Simulation summary

r2SCAN+rVV10 run on monoclinic CaVP2Se6 in P2/c, no. 13 finished: atomic volume = 24.8 Å³ per atom